{"formula": "Cs2SeI4", "sg": "I4/mmm", "xc": "HSE06", "lowest optical phonon at the zone centre (negative if imaginary) [cm⁻¹]": 18.04}
{"formula": "CsGaS2-mC16", "sg": "C2/c", "case": "holes", "xc": "HSE06 with spin–orbit coupling", "Seebeck coefficient at 900 K (doping 1e+18 per cm³) [μV/K]": 822, "Seebeck coefficient at 900 K (doping 1e+19 per cm³) [μV/K]": 623, "Seebeck coefficient at 900 K (doping 1e+20 per cm³) [μV/K]": 425, "Seebeck coefficient at 900 K (doping 1e+21 per cm³) [μV/K]": 231}
{"formula": "NaPaBr6", "sg": "C2/m", "xc": "HSE06", "theoretical least direct gap [eV]": 3.45, "theoretical band gap with spin-orbit coupling [eV]": 3.21, "theoretical least direct gap with spin-orbit coupling [eV]": 3.23}
{"formula": "Ca4LaTe5", "sg": "I4/mmm", "xc": "r2SCAN+rVV10", "resistivity times mean free path along worst axis [×10⁻¹⁶ Ω m²]": 395}
{"formula": "CaPt2Si", "sg": "P6222", "xc": "r2SCAN", "field gradient Vzz (Ca) [×10²¹ V/m²]": 2.83, "field gradient's asymmetry (Ca)": 0.53, "quadrupole coupling size (Ca) [MHz]": 2.79, "highest NQR line (Ca) [MHz]": 0.581, "field gradient Vzz (Si) [×10²¹ V/m²]": -4.78, "field gradient's asymmetry (Si)": 0.59}
{"formula": "Y(NO3)3", "sg": "P21/c", "case": "electrons", "xc": "HSE06 with spin–orbit coupling", "Seebeck coefficient at 900 K (doping 1e+18 per cm³) [μV/K]": -735, "Seebeck coefficient at 900 K (doping 1e+19 per cm³) [μV/K]": -537, "Seebeck coefficient at 900 K (doping 1e+20 per cm³) [μV/K]": -339, "Seebeck coefficient at 900 K (doping 1e+21 per cm³) [μV/K]": -145}
{"formula": "Gd2IrHg(110)", "sg": "Fm-3m", "xc": "r2SCAN+rVV10", "work function [eV]": 3.44}
{"formula": "Hf2TiO6", "sg": "P42/mnm", "xc": "r2SCAN", "mean phonon frequency (Hf) [cm-1]": 149, "mean phonon frequency (Ti) [cm-1]": 291, "mean phonon frequency (O) [cm-1]": 439}
{"formula": "Fr2RbEuCl6", "sg": "R-3m", "xc": "r2SCAN+rVV10", "magnetisation [T]": 0.18}
{"formula": "La2Hf2O7 pyrochlore", "case": "neutral oxygen monovacancy (VO), 48f site at (0.42, 0.12, 0.12), O-rich conditions", "xc": "r2SCAN", "unrelaxed formation energy [eV]": 7.03, "change of net moment [μB]": 0.0}
{"formula": "a-(Ta2O5)0.429(ZrO2)0.571", "xc": "r2SCAN+rVV10", "remark": "a learned potential made the glass", "Cahill-Pohl minimum thermal conductivity at 300 K [W/(m K)]": 0.87, "Cahill-Pohl minimum thermal conductivity at high temperature [W/(m K)]": 0.96, "longitudinal speed of sound [km/s]": 4.75, "transverse speed of sound [km/s]": 2.48}
{"formula": "Ca3MgSe4", "sg": "P4/mmm", "xc": "r2SCAN+rVV10", "shear modulus [GPa]": 38, "Young's modulus [GPa]": 94}
{"formula": "NaAg3ZrTe4", "sg": "P-43m", "xc": "r2SCAN+rVV10", "volume [Å³ per atom]": 31.9}
{"formula": "RbYbS2", "sg": "P63/mmc", "xc": "MS2", "mean electron effective mass [electron masses]": 0.54}
{"formula": "stannite Cu2ZnSnS4", "case": "[100] axis strained uniaxially by +2.25%", "xc": "PBEsol", "lowest optical phonon at the zone centre (negative if imaginary) [cm⁻¹]": 71.40}
{"formula": "Ba3CaGe2O6", "sg": "P-3m1", "xc": "r2SCAN", "bulk over shear modulus": 1.70, "longitudinal sound speed [km/s]": 4.95, "transverse sound speed [km/s]": 2.84, "mean sound speed [km/s]": 3.16, "Debye temperature [K]": 360, "minimum lattice thermal conductivity [W/(m K)]": 0.87}
{"formula": "Eu3As2S8", "sg": "R-3c", "case": "at T = 300 K", "xc": "r2SCAN+rVV10", "lattice thermal conductivity (a) [W/(m K)]": 0.31, "lattice thermal conductivity (b) [W/(m K)]": 0.31, "lattice thermal conductivity (c) [W/(m K)]": 0.63}
{"formula": "Bi3NbO7", "sg": "P-1", "xc": "r2SCAN", "elastic constant (C44) [GPa]": 50.5, "elastic constant (C55) [GPa]": 65.6, "elastic constant (C66) [GPa]": 38.8, "elastic constant (C14) [GPa]": 5.6, "elastic constant (C15) [GPa]": -2.6, "elastic constant (C16) [GPa]": -12.9}
{"formula": "La8P3OSe4", "sg": "R-3m", "xc": "r2SCAN+rVV10", "colour CIELAB (L*)": 47, "colour CIELAB (a*)": -9, "colour CIELAB (b*)": -16, "colour CIELAB (C*)": 18}
{"formula": "Bi2OS2", "sg": "P4/nmm", "case": "electrons", "xc": "r2SCAN with spin–orbit coupling", "remark": "The undoped crystal's own electrons and holes change the coefficient by 10 μV/K or more up to 10¹⁸ per cm³ at 600 K and up to 10¹⁹ at 900 K, and the second set's often at heavier doping and lower temperature too. Those values hang on the gap, and on giving electrons and holes the same relaxation time. r2SCAN usually makes a gap too narrow. HSE06 gives these bands a gap of 0.64 eV", "Seebeck coefficient at 600 K (doping 1e+18 per cm³) [μV/K]": -335, "Seebeck coefficient at 600 K (doping 1e+19 per cm³) [μV/K]": -334, "Seebeck coefficient at 600 K (doping 1e+20 per cm³) [μV/K]": -146, "Seebeck coefficient at 600 K (doping 1e+21 per cm³) [μV/K]": -44}
{"formula": "CsVPS5", "sg": "P-1", "xc": "r2SCAN+rVV10", "volume [Å³ per atom]": 25.7}
{"formula": "ZnAl2Se3S", "sg": "P1", "xc": "r2SCAN", "largest shear thickness coupling k2 [%]": 0.4, "largest clamped film e31f [C/m²]": 0.12, "largest harvesting figure [GPa]": 0.19}
{"formula": "SrBi2O4", "sg": "I41", "xc": "r2SCAN", "remark": "signs depend on the cell's orientation", "second-harmonic coefficient (d33) [pm/V]": 4.06, "second-harmonic coefficient (d31) [pm/V]": -1.01}
{"formula": "CrPt3", "sg": "P63/mmc", "xc": "LDA", "density of states within about 0.2 eV of the Fermi level [states/eV per atom]": 1.385, "spin polarisation near the Fermi level [%]": 61.03, "largest spin moment on one atom [μB]": 2.411, "experiment": "CrPt3 (Pm-3m): ordered moment 2.22 μB (for Cr, 300 K, ordered alloy)"}
{"formula": "Co4Zn9", "sg": "I-43m", "xc": "r2SCAN with spin–orbit coupling", "spin magnetisation [T]": 0.42}
{"formula": "PdCu5", "sg": "Cmmm", "xc": "r2SCAN+SOC", "remark": "doubtful: it includes the strain energy of another functional's geometry", "formation energy [eV per atom]": -0.07}
{"formula": "La4Cu3Sb8", "sg": "P-4m2", "xc": "r2SCAN+rVV10", "formation energy [eV per atom]": -0.88}
{"formula": "Ba3HfF10", "sg": "Cmcm", "case": "S on F's site, site 8g at 0.16 0.6 0.25, in the growth that favours it most", "xc": "r2SCAN with HSE06 band edges", "remark": "further charges may be stable", "formation energy with Fermi level in mid gap [eV]": 2.17}
{"formula": "C13H8F2N4S", "sg": "C2/c", "xc": "HSE06", "theoretical band gap [eV]": 2.20}
{"formula": "LaPdGe2", "sg": "Cmcm", "xc": "AM05", "density of states within about 0.4 eV of the Fermi level [states/eV per atom]": 0.423}
{"formula": "KYP2Se6", "sg": "P212121", "xc": "r2SCAN with spin–orbit coupling", "valence spin splitting [meV]": 20, "conduction spin splitting [meV]": 0.00, "conduction spin splitting coefficient α [eV Å]": 0.05}
{"formula": "Zr3Co", "sg": "Cmcm", "case": "+2.25% shear strain between [010] and [001]", "xc": "EAM (force field)", "remark": "doubtful: it relaxed to a cell whose proportions differ from the given one's by over 8%", "lowest optical phonon at the zone centre (negative if imaginary) [cm⁻¹]": 73.85}